Computed values

DFT (r2SCAN) gives Zr$_{11}$VO$_{24}$ [P1] (remark: the magnetic order is undecided) a total magnetic moment of 1.00 μB per formula unit.
DFT (r2SCAN) predicts that ScMg$_2$Zn [I4/mmm] has a total magnetic moment of 0.00 μB per formula unit.
LDA+SOC gives Ti$_3$Pd$_4$In$_2$ [P$\bar{3}$m1] a total magnetic moment of 0.15 μB per formula unit.
r²SCAN+rVV10 gives Sc$_2$GeS$_5$ [Pmm2] a total magnetic moment of 0.00 μB per formula unit.
r²SCAN+rVV10 predicts that Cd$_3$Nb$_6$O$_{11}$ [P$\bar{3}$m1] has a total magnetic moment of 0.00 μB per formula unit.
r²SCAN+rVV10 predicts that Mn$_2$GeSe$_4$ [Cmmm] (remark: not the ground state) has a total magnetic moment of 0.00 μB per formula unit.
hybrid DFT (HSE06) gives Ba$_3$Ti$_3$O$_8$ [Cmcm] a total magnetic moment of 0.00 μB per formula unit.
HLE17 predicts that 2H-VSe$_2$ (remark: other calculations of this phase find no net moment) has a total magnetic moment of 1.00 μB per formula unit.
DFT (r2SCAN) gives BaLa$_2$S$_4$ [I$\bar{4}$2d] a total magnetic moment of 0.00 μB per formula unit.
r²SCAN+rVV10 predicts that Mg2CrBi [Cmmm] has a total magnetic moment of 0.00 μB per formula unit.
DFT (r2SCAN) gives La$_3$RuIn [Pm$\bar{3}$m] a total magnetic moment of 0.00 μB per formula unit.
vdW-DF-cx gives GaNi$_6$Si [P4/mmm] a total magnetic moment of 0.44 μB per formula unit.
r²SCAN+U+rVV10 gives VO(HCO$_2$)$_2$ [P42$_1$2] (remark: the magnetic order is undecided) a total magnetic moment of 1.0 μB per formula unit.
AM05+SOC predicts that Co2AlSi [Immm] (remark: another spin order may be lower) has a total magnetic moment of 1.06 μB per formula unit.
DFT (r2SCAN) predicts that MnCo$_2$B [Pna2$_1$] has a total magnetic moment of 5.87 μB per formula unit.
DFT (r2SCAN) gives Zn2PN3 [Cmc21] a total magnetic moment of 0.00 μB per formula unit.
DFT (r2SCAN) gives SrY$_2$S$_4$ [Fd$\bar{3}$m] a total magnetic moment of 0.00 μB per formula unit.
r²SCAN+U gives K$_2$V$_3$O$_8$ fresnoite (remark: the magnetic order is undecided) a total magnetic moment of 1.00 μB per formula unit.
DFT (LDA) predicts that Co$_2$NiPd [P4/nmm] has a total magnetic moment of 4.26 μB per formula unit.
PBE0 predicts that SrZn$_2$O$_3$ [Immm] has a total magnetic moment of 0.00 μB per formula unit.
r²SCANh predicts that Cu$_3$VO$_4$ [I$\bar{4}$2m] has a total magnetic moment of 0.00 μB per formula unit.
DFT (r2SCAN) predicts that W3Mo4Cr [P4/mmm] has a total magnetic moment of 0.21 μB per formula unit.
hybrid DFT (HSE06) predicts that NaTbSi$_2$O$_6$ [P$\bar{1}$] (remark: 4f moments left out) has a total magnetic moment of 0.00 μB per formula unit.
r²SCAN+rVV10 predicts that MgGa$_2$Br$_8$ [I$\bar{4}$m2] has a total magnetic moment of 0.00 μB per formula unit.